UO5Se(001) surface in P21/m by r2SCAN+rVV10 => surface electron affinity χ from a semilocal functional 4.71 eV, E_vac − E_VBM (semilocal DFT) 7.19 eV
antifluorite SnMg2, at 3 GPa by MACE-MPA-0 (machine-learned potential) => lowest q = 0 optical phonon frequency ν_opt (minus sign if imaginary) 209.8 cm⁻¹
Ta2ZrC3 in P-3m1 by vdW-DF-cx (remark: doubtful: it includes the strain energy of another functional's geometry) => formation energy -0.87 eV atom⁻¹
Pd4Se in P-421c by PBE => calculated density 10.37 g/cc, E_hull (compound itself excluded from the hull) -12 meV/atom, cohesive energy per atom 3.65 eV atom⁻¹, D(EF) 0.48 per eV per atom [experimental value: density 10.74 g/cm³ (pycnometry)]